Calculated properties

orthorhombic PbICl (No. 62) | r2SCAN+rVV10 | single-axis rms displacement u_rms (Pb, 0 K) 0.048 angstrom | single-axis rms displacement u_rms (I, 0 K) 0.045 angstrom | single-axis rms displacement u_rms (Cl, 0 K) 0.059 angstrom
monoclinic TaLa2KO6 (No. 12) | r²SCAN | single-axis rms displacement u_rms (K, 0 K) 0.057 angstrom | single-axis rms displacement u_rms (La, 0 K) 0.032 angstrom | single-axis rms displacement u_rms (Ta, 0 K) 0.028 angstrom | single-axis rms displacement u_rms (O, 0 K) 0.059 angstrom
melilite-type BeCa2Si2O7 | r²SCAN | single-axis rms displacement u_rms (Ca, 0 K) 0.049 angstrom | single-axis rms displacement u_rms (Be, 0 K) 0.059 angstrom | single-axis rms displacement u_rms (Si, 0 K) 0.040 angstrom | single-axis rms displacement u_rms (O, 0 K) 0.056 angstrom
CaNiSi2 (Cmcm) | r²SCAN | single-axis rms displacement u_rms (Ca, 0 K) 0.048 angstrom | single-axis rms displacement u_rms (Ni, 0 K) 0.042 angstrom | single-axis rms displacement u_rms (Si, 0 K) 0.051 angstrom
hexagonal AuLa3GeSe7 (No. 173) | r2SCAN+rVV10 | single-axis rms displacement u_rms (La, 0 K) 0.037 angstrom | single-axis rms displacement u_rms (Au, 0 K) 0.038 angstrom | single-axis rms displacement u_rms (Ge, 0 K) 0.041 angstrom | single-axis rms displacement u_rms (Se, 0 K) 0.043 angstrom
CuHg2InS4 (Pmn21) | r²SCAN | single-axis rms displacement u_rms (Cu, 0 K) 0.055 angstrom | single-axis rms displacement u_rms (Hg, 0 K) 0.046 angstrom | single-axis rms displacement u_rms (In, 0 K) 0.042 angstrom | single-axis rms displacement u_rms (S, 0 K) 0.053 angstrom
monoclinic FeI2 (No. 12) | r2SCAN+U+rVV10 | single-axis rms displacement u_rms (Fe, 0 K) 0.054 angstrom | single-axis rms displacement u_rms (I, 0 K) 0.044 angstrom
orthorhombic RbSF5 (No. 62) | r²SCAN | single-axis rms displacement u_rms (Rb, 0 K) 0.059 angstrom | single-axis rms displacement u_rms (S, 0 K) 0.056 angstrom | single-axis rms displacement u_rms (F, 0 K) 0.080 angstrom
γ-Y2Si2O7 (P21/c) | r²SCAN | single-axis rms displacement u_rms (Y, 0 K) 0.036 angstrom | single-axis rms displacement u_rms (Si, 0 K) 0.040 angstrom | single-axis rms displacement u_rms (O, 0 K) 0.058 angstrom
FeVO4·H2O (P-1) | r2SCAN+U | single-axis rms displacement u_rms (Fe, 0 K) 0.041 angstrom | single-axis rms displacement u_rms (V, 0 K) 0.038 angstrom | single-axis rms displacement u_rms (O, 0 K) 0.064 angstrom | single-axis rms displacement u_rms (H, 0 K) 0.151 angstrom
monoclinic Ag2SiS3 (No. 14) | r²SCAN | single-axis rms displacement u_rms (Ag, 0 K) 0.057 angstrom | single-axis rms displacement u_rms (Si, 0 K) 0.051 angstrom | single-axis rms displacement u_rms (S, 0 K) 0.057 angstrom
CuMoO4-III (P-1) | r²SCAN | single-axis rms displacement u_rms (Cu, 0 K) 0.042 angstrom | single-axis rms displacement u_rms (Mo, 0 K) 0.033 angstrom | single-axis rms displacement u_rms (O, 0 K) 0.056 angstrom